formula  space group  functional  result
LaY$_{4}$Cd  P4/mmm, No. 123  HSEsol+SOC  cell volume (6 atoms) 185.9 Å³; volume per atom 30.99 Å³
Mg$_{2}$AlNO$_{2}$  Cmc2$_{1}$, No. 36  HSE06 hybrid DFT  cell volume 273.1 Å³; number of formula units Z 4
NbRu4Al3  I4/mmm  PET-MAD-S 1.6 (machine-learned potential)  conventional cell volume 446.5 Å³; number of formula units Z 4; volume per atom 13.95 Å³
Fe$_{2}$ScSbS$_{5}$  P2$_{1}$, No. 4  r2SCAN+rVV10  conventional cell volume 364.9 Å³; number of formula units Z 2
Tl2Cd3(CN2)4  C2/m  r2SCAN meta-GGA  volume of the unit cell (34 atoms) 540.3 Å³
Ta$_{3}$Nb$_{3}$In$_{2}$  I4mm, No. 107  r2SCAN+SOC  volume of the conventional unit cell (16 atoms) 300.2 Å³; volume per atom 18.77 Å³
Sc3Ag2  P-3m1  r2SCAN meta-GGA  conventional cell volume (5 atoms) 112.4 Å³
Sc$_{3}$C  Immm, No. 71  r2SCAN meta-GGA  unit cell volume 156.8 Å³; number of atoms in the cell 8; volume per atom 19.60 Å³
ZrTiS$_{4}$  P$\bar{4}$m2, No. 115  DFT (PBEsol)  unit-cell volume (6 atoms) 112.6 Å³; volume per atom 18.77 Å³
CuScHf2N4  P63/mmc  r2SCAN meta-GGA  unit cell volume 199.8 Å³; number of atoms in the cell 16
Ga$_{2}$AlPSb$_{2}$  Imm2, No. 44  HSE06 hybrid DFT  cell volume V (12 atoms) 309.9 Å³; volume per atom 25.82 Å³
Cd$_{2}$OS  I$\bar{4}$2d, No. 122  r2SCAN meta-GGA  unit cell volume (Z = 4) 324.3 Å³
SrAuZnGa$_{2}$  I$\bar{4}$m2, No. 119  DFT (PBEsol)  unit cell volume 203.0 Å³; number of atoms in the cell 10
ZrNb2C3  C2/m  r2SCAN meta-GGA  unit cell volume 283.0 Å³; number of atoms in the cell 24
Ca₃NTl  P6₃/mmc  r2SCAN+rVV10  cell volume V (Z = 2) 252.2 Å³
La2RhPd3Ga4  P-4m2  r2SCAN meta-GGA  unit cell volume (10 atoms) 193.1 Å³
BaLa  P$\bar{6}$m2, No. 187  BLYP  volume of the conventional unit cell 95.45 Å³; number of formula units Z 1; volume per atom 47.72 Å³
Ta$_{3}$NbN$_{5}$  Cm, No. 8  DFT (PBEsol)  unit cell volume 198.3 Å³; number of formula units Z 2
Ba$_{6}$Sr$_{2}$RhPt  Fm$\bar{3}$m, No. 225  r2SCAN meta-GGA  cell volume 2004 Å³; number of atoms in the cell 40
HfZrCN  R3m, No. 160  PET-OMat-S (machine-learned potential)  unit-cell volume (hexagonal axes) 148.4 Å³; number of atoms in the cell 12; volume per atom 12.37 Å³
MoFeCoNi  I$\bar{4}$m2, No. 119  r2SCAN meta-GGA  cell volume 95.36 Å³; number of atoms in the cell 8
Cs2UCl6  P-3m1  PET-OMat-S (machine-learned potential)  volume of the unit cell (9 atoms) 319.8 Å³
BiCuSeO  P4/nmm, No. 129  r2SCAN meta-GGA  unit cell volume (8 atoms) 138.5 Å³; volume per atom 17.31 Å³
tantalum monophosphide (TaP)  I4$_{1}$md, No. 109  PET-OMat-S (machine-learned potential)  cell volume (8 atoms) 127.5 Å³
Co$_{3}$PtNi$_{4}$  P4/mmm, No. 123  DFT (PBEsol)  cell volume (Z = 1) 88.88 Å³; volume per atom 11.11 Å³
Zr$_{2}$CrAg  P4/mmm, No. 123  r2SCAN meta-GGA  volume of the unit cell 74.24 Å³; number of formula units Z 1
AuGaBr$_{4}$  C2/m, No. 12  PET-OMat-S+D3(BJ) (machine-learned potential)  volume of the conventional unit cell (12 atoms) 345.2 Å³
Re$_{3}$S$_{4}$Cl  P$\bar{1}$, No. 2  PBE+D3(BJ)  conventional cell volume 320.2 Å³; number of formula units Z 2
Fe$_{2}$NiW  P4/mmm, No. 123  r2SCAN meta-GGA  conventional cell volume 47.44 Å³; number of formula units Z 1
PbGeO$_{4}$  Cmmm, No. 65  SCAN  volume of the unit cell (12 atoms) 139.3 Å³
TaVGe  P3m1, No. 156  r2SCAN meta-GGA  unit cell volume 49.12 Å³; number of formula units Z 1; volume per atom 16.37 Å³
inverse Heusler Fe$_{2}$NiSi  -  r2SCAN meta-GGA  cell volume 177.9 Å³; number of formula units Z 4